Simulation summary

DFT (r2SCAN) run on NpOSe (P4/nmm, tetragonal) finished: energy above the hull (EAH) = 0.0 meV atom⁻¹, cohesive energy (E_coh) = 5.99 eV per atom, DOS(E_F) = 0.06 per eV per atom, bare Sommerfeld coefficient = 0.42 mJ/(mol K²), theoretical density = 10.38 g/cm^3, spin-orbit-corrected formation energy per atom = -2.733 eV per atom
DFT (r2SCAN) run on Ba3Zn3Ge2 (Cmcm) finished: energy above the hull (EAH) = 73 meV atom⁻¹, cohesive energy (E_coh) = 2.74 eV per atom, DOS(E_F) = 0.48 per eV per atom, bare Sommerfeld coefficient = 9.12 mJ/(mol K²), theoretical density = 5.27 g/cm^3
r2SCAN+rVV10 run on BiBa₃As₄ (Immm, orthorhombic) finished: energy above the hull (EAH) = 44 meV atom⁻¹, cohesive energy (E_coh) = 3.70 eV per atom, DOS(E_F) = 0.36 per eV per atom, bare Sommerfeld coefficient = 6.72 mJ/(mol K²), theoretical density = 5.74 g/cm^3, spin-orbit-corrected formation energy per atom = -1.008 eV per atom
DFT (r2SCAN) run on Ni₁₅TaGe₄ (P4/mmm, tetragonal) finished: energy above the hull (EAH) = 0.0 meV atom⁻¹, cohesive energy (E_coh) = 4.93 eV per atom, DOS(E_F) = 0.21 per eV per atom, bare Sommerfeld coefficient = 10.0 mJ/(mol K²), theoretical density = 10 g/cm^3, spin-orbit-corrected formation energy per atom = -0.266 eV per atom
DFT (r2SCAN) run on AlZn₂Ir₅B₂ (P4/mbm, tetragonal) finished: energy above the hull (EAH) = 57 meV atom⁻¹, cohesive energy (E_coh) = 5.86 eV per atom, DOS(E_F) = 0.24 per eV per atom, bare Sommerfeld coefficient = 5.6 mJ/(mol K²), theoretical density = 15.04 g/cm^3, spin-orbit-corrected formation energy per atom = -0.387 eV per atom
DFT (r2SCAN) run on Mg₃Ba₅ (P4/mmm, tetragonal) finished: energy above the hull (EAH) = 8 meV atom⁻¹, cohesive energy (E_coh) = 1.96 eV per atom, DOS(E_F) = 0.89 per eV per atom, bare Sommerfeld coefficient = 16.72 mJ/(mol K²), theoretical density = 3.23 g/cm^3
r2SCAN+rVV10 run on BaAu2Sb2 (P21/m) finished: energy above the hull (EAH) = 0.0 meV atom⁻¹, cohesive energy (E_coh) = 3.76 eV per atom, DOS(E_F) = 0.37 per eV per atom, bare Sommerfeld coefficient = 4.30 mJ/(mol K²), theoretical density = 9.80 g/cm^3, spin-orbit-corrected formation energy per atom = -0.672 eV per atom
DFT (r2SCAN) run on PdSrGe₂ (R-3m, rhombohedral) finished: energy above the hull (EAH) = 33 meV atom⁻¹, cohesive energy (E_coh) = 4.07 eV per atom, DOS(E_F) = 0.27 per eV per atom, bare Sommerfeld coefficient = 2.52 mJ/(mol K²), theoretical density = 6.40 g/cm^3
DFT (r2SCAN) run on PbTh₂C (R-3m, rhombohedral) finished: energy above the hull (EAH) = 8 meV atom⁻¹, cohesive energy (E_coh) = 6.08 eV per atom, DOS(E_F) = 0.50 per eV per atom, bare Sommerfeld coefficient = 4.68 mJ/(mol K²), theoretical density = 11.09 g/cm^3, spin-orbit-corrected formation energy per atom = -0.530 eV per atom
DFT (r2SCAN) run on BaY4Ag5 (P4/mmm) finished: energy above the hull (EAH) = 28 meV atom⁻¹, cohesive energy (E_coh) = 3.57 eV per atom, DOS(E_F) = 0.70 per eV per atom, bare Sommerfeld coefficient = 16.6 mJ/(mol K²), theoretical density = 6.74 g/cm^3
DFT (r2SCAN) run on ordered ZnGa₀.₅Al₀.₅ (C2/m, monoclinic) finished: energy above the hull (EAH) = 67 meV atom⁻¹, cohesive energy (E_coh) = 2.28 eV per atom, DOS(E_F) = 0.28 per eV per atom, bare Sommerfeld coefficient = 1.32 mJ/(mol K²), theoretical density = 6.10 g/cm^3
DFT (r2SCAN) run on Ag2Al (Pnma) finished: energy above the hull (EAH) = 20 meV atom⁻¹, cohesive energy (E_coh) = 3.15 eV per atom, DOS(E_F) = 0.25 per eV per atom, bare Sommerfeld coefficient = 1.77 mJ/(mol K²), theoretical density = 8.17 g/cm^3; vs lab value: Ag2Al (Mg type (hP2), P63/mmc): density = 8.12 g/cm³
DFT (r2SCAN) run on Mg12RhIn3 (P4/mmm) finished: energy above the hull (EAH) = 40 meV atom⁻¹, cohesive energy (E_coh) = 2.21 eV per atom, DOS(E_F) = 0.41 per eV per atom, bare Sommerfeld coefficient = 15.5 mJ/(mol K²), theoretical density = 3.66 g/cm^3
DFT (r2SCAN) run on AlV₃Zr₂ (R-3m, rhombohedral) finished: energy above the hull (EAH) = 64 meV atom⁻¹, cohesive energy (E_coh) = 4.97 eV per atom, DOS(E_F) = 0.96 per eV per atom, bare Sommerfeld coefficient = 13.50 mJ/(mol K²), theoretical density = 5.74 g/cm^3
DFT (r2SCAN) run on Zr2CoGa3 (P63/mmc) finished: energy above the hull (EAH) = 35 meV atom⁻¹, cohesive energy (E_coh) = 4.67 eV per atom, DOS(E_F) = 0.40 per eV per atom, bare Sommerfeld coefficient = 5.64 mJ/(mol K²), theoretical density = 7.71 g/cm^3
DFT (r2SCAN) run on Pd4Cu5Au2 (C2/m) finished: energy above the hull (EAH) = 37 meV atom⁻¹, cohesive energy (E_coh) = 3.99 eV per atom, DOS(E_F) = 0.34 per eV per atom, bare Sommerfeld coefficient = 8.8 mJ/(mol K²), theoretical density = 12.33 g/cm^3, spin-orbit-corrected formation energy per atom = -0.107 eV per atom
r2SCAN+rVV10 run on Zn₂Ag₂Ba₃Sb₄ (P-3m1, trigonal) finished: energy above the hull (EAH) = 38 meV atom⁻¹, cohesive energy (E_coh) = 3.28 eV per atom, DOS(E_F) = 0.05 per eV per atom, bare Sommerfeld coefficient = 1.2 mJ/(mol K²), theoretical density = 6.21 g/cm^3, spin-orbit-corrected formation energy per atom = -0.771 eV per atom
DFT (r2SCAN) run on Al₂Sr₃Si₂ (Immm, orthorhombic) finished: energy above the hull (EAH) = 0.0 meV atom⁻¹, cohesive energy (E_coh) = 3.61 eV per atom, DOS(E_F) = 0.27 per eV per atom, bare Sommerfeld coefficient = 4.48 mJ/(mol K²), theoretical density = 3.16 g/cm^3
DFT (r2SCAN) run on Zn₅Sr (Cmcm, orthorhombic) finished: energy above the hull (EAH) = 0.0 meV atom⁻¹, cohesive energy (E_coh) = 1.79 eV per atom, DOS(E_F) = 0.36 per eV per atom, bare Sommerfeld coefficient = 5.10 mJ/(mol K²), theoretical density = 6.14 g/cm^3
DFT (r2SCAN) run on Mn₃W₂Si (R-3m, rhombohedral) finished: energy above the hull (EAH) = 50 meV atom⁻¹, cohesive energy (E_coh) = 5.19 eV per atom, DOS(E_F) = 0.56 per eV per atom, bare Sommerfeld coefficient = 7.98 mJ/(mol K²), theoretical density = 12.21 g/cm^3, spin-orbit-corrected formation energy per atom = -0.131 eV per atom
DFT (r2SCAN) run on Fe₂Sc₆Si (Immm, orthorhombic) finished: energy above the hull (EAH) = 98 meV atom⁻¹, cohesive energy (E_coh) = 4.44 eV per atom, DOS(E_F) = 0.72 per eV per atom, bare Sommerfeld coefficient = 15.21 mJ/(mol K²), theoretical density = 3.83 g/cm^3
DFT (r2SCAN) run on Au₄Mg₄Ba (P4₂/nmc, tetragonal) finished: energy above the hull (EAH) = 41 meV atom⁻¹, cohesive energy (E_coh) = 3.10 eV per atom, DOS(E_F) = 0.35 per eV per atom, bare Sommerfeld coefficient = 7.56 mJ/(mol K²), theoretical density = 8.15 g/cm^3, spin-orbit-corrected formation energy per atom = -0.600 eV per atom
DFT (r2SCAN) run on PtNb₄Ti₄ (Fmmm, orthorhombic) finished: energy above the hull (EAH) = 91 meV atom⁻¹, cohesive energy (E_coh) = 5.79 eV per atom, DOS(E_F) = 1.00 per eV per atom, bare Sommerfeld coefficient = 21.33 mJ/(mol K²), theoretical density = 8.15 g/cm^3, spin-orbit-corrected formation energy per atom = -0.219 eV per atom
DFT (r2SCAN) run on InNb₄Hf (Cmmm, orthorhombic) finished: energy above the hull (EAH) = 91 meV atom⁻¹, cohesive energy (E_coh) = 5.75 eV per atom, DOS(E_F) = 0.70 per eV per atom, bare Sommerfeld coefficient = 9.90 mJ/(mol K²), theoretical density = 9.43 g/cm^3, spin-orbit-corrected formation energy per atom = -0.004 eV per atom
DFT (r2SCAN) run on GaZn₄Ba₂ (P2₁/m, monoclinic) finished: energy above the hull (EAH) = 62 meV atom⁻¹, cohesive energy (E_coh) = 2.09 eV per atom, DOS(E_F) = 0.60 per eV per atom, bare Sommerfeld coefficient = 9.87 mJ/(mol K²), theoretical density = 5.62 g/cm^3
DFT (r2SCAN) run on Pt₅Pd₅Co₂ (C2/m, monoclinic) finished: energy above the hull (EAH) = 27 meV atom⁻¹, cohesive energy (E_coh) = 4.93 eV per atom, DOS(E_F) = 0.99 per eV per atom, bare Sommerfeld coefficient = 27.8 mJ/(mol K²), theoretical density = 15.41 g/cm^3, spin-orbit-corrected formation energy per atom = -0.065 eV per atom
r2SCAN+rVV10 run on Tc₂Br₈F (P-1, triclinic) finished: energy above the hull (EAH) = 55 meV atom⁻¹, cohesive energy (E_coh) = 3.03 eV per atom, DOS(E_F) = 0.44 per eV per atom, bare Sommerfeld coefficient = 11.3 mJ/(mol K²), theoretical density = 4.56 g/cm^3
DFT (r2SCAN) run on Ni4AlSi (Pmc21) finished: energy above the hull (EAH) = 0.0 meV atom⁻¹, cohesive energy (E_coh) = 5.01 eV per atom, DOS(E_F) = 0.34 per eV per atom, bare Sommerfeld coefficient = 4.86 mJ/(mol K²), theoretical density = 7.36 g/cm^3
DFT (r2SCAN) run on Al₆Au₃Y₂ (P-62m, hexagonal) finished: energy above the hull (EAH) = 33 meV atom⁻¹, cohesive energy (E_coh) = 4.30 eV per atom, DOS(E_F) = 0.48 per eV per atom, bare Sommerfeld coefficient = 12.4 mJ/(mol K²), theoretical density = 7.13 g/cm^3, spin-orbit-corrected formation energy per atom = -0.690 eV per atom
DFT (r2SCAN) run on SnV₆P (Pm-3, cubic) finished: energy above the hull (EAH) = 82 meV atom⁻¹, cohesive energy (E_coh) = 4.69 eV per atom, DOS(E_F) = 0.84 per eV per atom, bare Sommerfeld coefficient = 15.76 mJ/(mol K²), theoretical density = 6.94 g/cm^3, spin-orbit-corrected formation energy per atom = -0.360 eV per atom
DFT (r2SCAN) run on Mo₆V₂Ti (C2/m, monoclinic) finished: energy above the hull (EAH) = 26 meV atom⁻¹, cohesive energy (E_coh) = 5.42 eV per atom, DOS(E_F) = 0.63 per eV per atom, bare Sommerfeld coefficient = 13.32 mJ/(mol K²), theoretical density = 8.88 g/cm^3
DFT (r2SCAN) run on Ba4CuAg3 (Pmm2) finished: energy above the hull (EAH) = 29 meV atom⁻¹, cohesive energy (E_coh) = 2.76 eV per atom, DOS(E_F) = 0.75 per eV per atom, bare Sommerfeld coefficient = 14.16 mJ/(mol K²), theoretical density = 5.47 g/cm^3